Compound & Symmetry & Case & Method & Remark & Result \\
\hline
YPtSn & P-62m & - & PBEsol with spin–orbit coupling & - & superconducting temperature at other mu star (0.10) 0.00 K; superconducting temperature at other mu star (0.16) 0.00 K \\
SiTe$_{6}$Ti & C2/m & - & r2SCAN+rVV10 shifted to the HSE06 gap & - & calculated onset above band gap 0.20 eV; onset of direct absorption at 10 per μm 0.97 eV; direct absorption at 589 nm 56 per μm; efficiency of an ideal solar cell 0.5 μm thick by direct absorption 15.3 % \\
CaSc$_{2}$Te$_{4}$ & P2/m & - & r2SCAN+rVV10 & - & distance to the next valence band 0.00 eV \\
BaCu & P6$_{3}$/mmc & - & r2SCAN+rVV10 & - & energy above hull 0.0 meV/atom; cohesive energy 3.20 eV/atom; states at Fermi level 0.51 per eV per atom; density 4.79 g/cm³ \\
K$_{4}$SSe$_{3}$ & P3m1 & - & DFT-LDA & doubtful: it includes the strain energy of another functional's geometry & energy of mixing from KS and KSe in the P63/mmc structure 6.222 meV/atom \\
Br$_{6}$GdNa$_{3}$ & P2$_{1}$/c & - & HSE06 hybrid DFT & - & calculated least direct gap 5.28 eV \\
valentinite (antimony trioxide) & - & H in an interstitial position, growth conditions most conducive to defect formation & r2SCAN with HSE06 band edges & - & formation energy with Fermi level in mid gap 0.78 eV \\
beta-gallium oxide & - & Li substitutional on Ga neighboring a Zr substitutional on Ga & r2SCAN meta-GGA & - & transition level above valence band (+2/+1) -0.31 eV; transition level above valence band (+1/0) 0.14 eV; transition level above valence band (0/-1) 0.48 eV \\
F$_{6}$KRbRh & P3m1 & - & r2SCAN meta-GGA & - & Neel temperature 3.9 K; mean field temperature 9.0 K; Curie Weiss temperature -7.0 K; magnon bandwidth 4.9 meV; fastest magnon speed 2.9 km/s; slowest magnon speed 0.92 km/s \\
CdHg$_{2}$O$_{6}$S & P$\bar{1}$ & - & BSE on r2SCAN & - & linear dichroism of the O K edge 2.69 Mb; depth of the O K edge's first peak under the conduction band by the Bethe-Salpeter equation -3.5 eV \\
Y6O5F8 & P1 & - & r2SCAN meta-GGA & - & hole mass (along b) 0.72 m_e \\
S$_{3}$Sc$_{4}$ (201) surface & Cmmm & outermost layer S3Sc4, subsurface S3Sc4 & r2SCAN meta-GGA & - & work function 2.86 eV \\
La$_{3}$O$_{12}$Sb$_{5}$ & I$\bar{4}$3m & - & r2SCAN shifted to the HSE06 gap & - & onset of direct absorption at 10 per μm 4.34 eV; direct absorption at 589 nm 0.00 per μm; efficiency of an ideal solar cell 0.5 μm thick by direct absorption 0.0 % \\
antiperovskite IK$_{3}$O & - & antisite I on the O sublattice & HSE06 hybrid DFT & - & transition level above valence band (+1/0) 2.30 eV; transition level below conduction band (+1/0) 0.08 eV \\
Heusler Co$_{2}$MnSi (331) surface & Fm$\bar{3}$m & - & r2SCAN+rVV10 & - & surface energy 2.98 J/m² \\
NbAl2 & Cmcm & - & r2SCAN meta-GGA & - & absorption of a small sphere in water (400 to 700 nm) 13 μm²/μm³; absorption of a small sphere in water (700 to 1350 nm) 5.3 μm²/μm³ \\
Cl$_{4}$Cs$_{2}$F$_{2}$Pu & C2/m & - & r2SCAN+rVV10 & - & mean electron mass 47.00 electron masses \\
AlCr$_{2}$Fe & F$\bar{4}$3m & - & r2SCAN meta-GGA & - & Curie Weiss temperature -2490 K \\
Al$_{5}$Ga$_{6}$MgNb$_{3}$O$_{24}$ (010) surface & Cm & - & r2SCAN meta-GGA & - & surface energy 1.69 J/m² \\
Cd$_{2}$SeTe$_{2}$Zn & Cmc2$_{1}$ & antisite Se on the Te sublattice, growth conditions most conducive to defect formation & r2SCAN+rVV10 with HSE06 band edges & - & formation energy with Fermi level at valence band top (charge 0) 0.02 eV \\
Fe$_{3}$O$_{14}$Si$_{2}$Sr$_{3}$Ta & P321 & - & r2SCAN+U & - & electrons per atom (filled shells, O 2p) 5.2; band centre from the valence band top (filled shells, O 2p) -2.31 eV \\
Fe$_{6}$Ge$_{4}$Sc & R$\bar{3}$m & moments aligned in the same direction & DFT-LDA & - & net moment 0.76 μB per atom \\
AgAlPdZr & F$\bar{4}$3m & - & r2SCAN meta-GGA & - & states at the Fermi level 0.37 per eV per atom \\
HfMoNb$_{4}$Ti$_{2}$ (11$\bar{2}$0) surface & R$\bar{3}$m & - & DFT (PBEsol) & - & surface energy 2.18 J/m² \\